RbMg4Bi2Sb [No. 123]
functional: r²SCAN+rVV10
theoretical least direct gap: 1.14 eV
theoretical band gap with spin-orbit coupling: 0.65 eV

PtCu3Zn [No. 12]
functional: DFT-r2SCAN
theoretical band gap: 0.00 eV

β-trilithium tantalate, W_Ta defect
functional: r²SCAN with HSE06 band edges
unpaired electrons (charge +1): 0.00
unpaired electrons (charge 0): 1
unpaired electrons (charge -1): 0.00
unpaired electrons (charge -2): 1
unpaired electrons (charge -3): 0.00

doubly ordered perovskite NaYNiWO6
functional: r²SCAN+U
net moment: 0.00 μB/atom

Nb4VW3 [No. 47]
functional: DFT-r2SCAN
field gradient Vzz (V): -0.43 ×10²¹ V/m²
field gradient's asymmetry (V): 0.08
quadrupole coupling size (V): 0.539 MHz
highest NQR line (V): 0.115 MHz

Ti4Co7Ge6 [No. 229]
functional: DFT-r2SCAN
field gradient Vzz (Ti): 7.78 ×10²¹ V/m²
field gradient's asymmetry (Ti): 0.05
quadrupole coupling size (Ti): 46.5 MHz
highest NQR line (Ti): 9.95 MHz
field gradient Vzz (Ge): 3.20 ×10²¹ V/m²
field gradient's asymmetry (Ge): 0.00

Sr2Zn3In4Al [No. 115]
functional: DFT-r2SCAN
interband ε2 (0.5 eV): 45
interband ε2 (0.75 eV): 23
interband ε2 (1 eV): 12
interband ε2 (1.25 eV): 12
interband ε2 (1.5 eV): 18
interband ε2 (2 eV): 24

CoSn2(101) (I4/mcm)/In6WO12(12-3-1) (R-3)
functional: r²SCAN+rVV10 with HSE06 band edges
remark: this method failed a lab check: a barrier's change between two metals on one substrate
electron barrier: 0.460 eV
hole barrier: 3.26 eV

ErNiRh2B(110) surface [No. 123], spin-restricted
functional: DFT-r2SCAN
work function: 3.67 eV

Zr2AgIn5 [No. 55]
functional: DFT-r2SCAN
interband ε2 (3 eV): 14
interband ε2 (5 eV): 12

KMgAsI6 [No. 149]
functional: r²SCAN+rVV10
theoretical least direct gap: 2.66 eV
theoretical band gap with spin-orbit coupling: 2.38 eV

TlDyP2Se6 [No. 4]
functional: r²SCAN+rVV10
hole mass (along a): 0.61 m_e
hole mass (along b): 1.4 m_e
hole mass (along c): 2.3 m_e